- AgIn₄SnSe₈ in R3m: r²SCAN+rVV10 distance to the convex hull 26 meV/atom, cohesive energy per atom 3.34 eV/atom, total DOS at the Fermi energy 0.18 per eV per atom, bare linear specific-heat coefficient γ_b 6.0 mJ/(mol K²), mass density 5.90 g/cc, E_form (SOC) -0.561 eV/atom
- ordered Sn₀.₁₂₅Si₀.₈₇₅ in Pmm2: PBEsol wavenumber of the lowest-lying optical phonon at the Brillouin zone centre (negative if imaginary) 74.64 cm^-1, coefficient of linear expansion at 300 K averaged over the three principal axes 2.774 ppm/°C, mean Gruneisen parameter ⟨γ⟩ (300 K) 0.441, heat capacity at 300 K under constant pressure 20.68 J/(mol K), entropy at 298.15 K 22.59 J/(mol K)
- VPd₂ in Immm: r2SCAN lattice vibrational entropy at 50 K 7.2 J/(mol K), lattice vibrational entropy at 100 K 30.0 J/(mol K), lattice vibrational entropy at 200 K 70.2 J/(mol K), lattice vibrational entropy at 298 K 97.8 J/(mol K), lattice vibrational entropy at 600 K 148.5 J/(mol K), lattice vibrational entropy at 1000 K 186.3 J/(mol K)
- W2IrRh in P4/mmm: PBEsol entropy at 298.15 K 137.52 J/(mol K)
- BaSrGa2Si2 in P-3m1: r2SCAN distance to the convex hull 2 meV/atom, cohesive energy per atom 3.70 eV/atom, total DOS at the Fermi energy 0.37 per eV per atom, bare linear specific-heat coefficient γ_b 5.22 mJ/(mol K²), mass density 4.60 g/cc
- Ag₆TiF₁₂ in R-3: r2SCAN lattice vibrational entropy at 50 K 114 J/(mol K), lattice vibrational entropy at 100 K 270 J/(mol K), lattice vibrational entropy at 200 K 507 J/(mol K), lattice vibrational entropy at 298 K 671 J/(mol K), lattice vibrational entropy at 600 K 986 J/(mol K), lattice vibrational entropy at 1000 K 1224 J/(mol K)
- Cu₅Zn₈ with 3 of 10 Cu atoms replaced by Pt and 2 of 16 Zn atoms by Ga: r2SCAN volumetric change from elements to compound -4.25 %, formation energy -0.261 eV/atom, E_hull (compound itself excluded from the hull) 0.0072 eV/atom
- V6MnSi in Pm-3: r2SCAN distance to the convex hull 30 meV/atom, cohesive energy per atom 4.78 eV/atom, total DOS at the Fermi energy 0.68 per eV per atom, bare linear specific-heat coefficient γ_b 12.88 mJ/(mol K²), mass density 6.29 g/cc
- ordered W₀.₅Mo₀.₅S₀.₅SeTe₀.₅ in P3m1: PBEsol+DMFT Sommerfeld coefficient γ 0.699 mJ/(mol K²)
- Ru₃Al₂Co₇ in P3m1: PBEsol+DMFT Sommerfeld coefficient γ 93.22 mJ/(mol K²)
- Ca₂CrNbO₆ in P2₁/c: r²SCAN+U lattice vibrational entropy at 50 K 6 J/(mol K), lattice vibrational entropy at 100 K 35 J/(mol K), lattice vibrational entropy at 200 K 111 J/(mol K), lattice vibrational entropy at 298 K 180 J/(mol K), lattice vibrational entropy at 600 K 331 J/(mol K), lattice vibrational entropy at 1000 K 453 J/(mol K)
- Nb₁₃Ru₃ in Amm2: r2SCAN distance to the convex hull 29 meV/atom, cohesive energy per atom 6.57 eV/atom, total DOS at the Fermi energy 0.62 per eV per atom, bare linear specific-heat coefficient γ_b 23.4 mJ/(mol K²), mass density 9.18 g/cc
- La₂Ce₃PuN₆ in C2/m: r2SCAN distance to the convex hull 16 meV/atom, cohesive energy per atom 5.93 eV/atom, total DOS at the Fermi energy 0.63 per eV per atom, bare linear specific-heat coefficient γ_b 17.6 mJ/(mol K²), mass density 8.44 g/cc, E_form (SOC) -1.618 eV/atom
- zincblende zinc oxide (ZnO): r²SCAN, harmonic, at constant volume harmonic phonon specific heat C_ph at 298 K using the r2SCAN functional 39.8 J/(mol K) [experiment: ZnO (zincite, P63mc): heat capacity = 40.25 J/(mol K) (298 K)]
- LaMg₂Sn in P4/mmm: r2SCAN distance to the convex hull 91 meV/atom, cohesive energy per atom 3.09 eV/atom, total DOS at the Fermi energy 0.41 per eV per atom, bare linear specific-heat coefficient γ_b 3.92 mJ/(mol K²), mass density 4.73 g/cc, E_form (SOC) -0.441 eV/atom
- lithium indium oxide (LiInO2) in I4₁/amd: r2SCAN constant-volume heat capacity at 50 K 11.6 J/(mol K), constant-volume heat capacity at 100 K 34.8 J/(mol K), constant-volume heat capacity at 200 K 66.4 J/(mol K), constant-volume heat capacity at 298 K 81.2 J/(mol K), constant-volume heat capacity at 600 K 94.4 J/(mol K), constant-volume heat capacity at 1000 K 97.6 J/(mol K)
- potassium nickel trichloride (KNiCl3) in P6₃cm: r²SCAN+U lattice vibrational entropy at 50 K 27.5 J/(mol K), lattice vibrational entropy at 100 K 72.5 J/(mol K), lattice vibrational entropy at 200 K 142.0 J/(mol K), lattice vibrational entropy at 298 K 188.0 J/(mol K), lattice vibrational entropy at 600 K 272.5 J/(mol K), lattice vibrational entropy at 1000 K 336.0 J/(mol K)
- Co₃Ni₅ in I-4m2, using the Rh₃Ni₅ cell parameters: PBEsol+DMFT Sommerfeld coefficient γ 313.20 mJ/(mol K²)
- V8Mn2Fe in C2/m: PBEsol+DMFT at 600 K with a fixed double counting share of the density of states projected onto magnetic ions at the poorer gap edge in dynamical mean-field theory (0 if there is no gap or a wide band sets it) 0.00 %, electronic heat capacity coefficient by DMFT 21.0 mJ/(mol K²)
- TmCrTeO6 in P-31c: r²SCAN+U lattice vibrational entropy at 50 K 9.0 J/(mol K), lattice vibrational entropy at 100 K 35.1 J/(mol K), lattice vibrational entropy at 200 K 96.3 J/(mol K), lattice vibrational entropy at 298 K 153.9 J/(mol K), lattice vibrational entropy at 600 K 284.4 J/(mol K), lattice vibrational entropy at 1000 K 392.4 J/(mol K)
- NiAu in P4/nmm, at 6 GPa: PBEsol+DMFT Sommerfeld coefficient γ 16.902 mJ/(mol K²)
- HfZr₂Pt₄Sb₄ in I-42m: r2SCAN lattice vibrational entropy at 50 K 46 J/(mol K), lattice vibrational entropy at 100 K 148 J/(mol K), lattice vibrational entropy at 200 K 306 J/(mol K), lattice vibrational entropy at 298 K 408 J/(mol K), lattice vibrational entropy at 600 K 596 J/(mol K), lattice vibrational entropy at 1000 K 735 J/(mol K)
- MnPt6Al5 in C2/m: r2SCAN distance to the convex hull 82 meV/atom, cohesive energy per atom 5.58 eV/atom, total DOS at the Fermi energy 0.27 per eV per atom, bare linear specific-heat coefficient γ_b 7.6 mJ/(mol K²), mass density 12.99 g/cc, E_form (SOC) -0.939 eV/atom
- Sc₂Pd₃Au₄ in C2/m: r2SCAN distance to the convex hull 38 meV/atom, cohesive energy per atom 4.49 eV/atom, total DOS at the Fermi energy 0.47 per eV per atom, bare linear specific-heat coefficient γ_b 9.90 mJ/(mol K²), mass density 13.09 g/cc, E_form (SOC) -0.717 eV/atom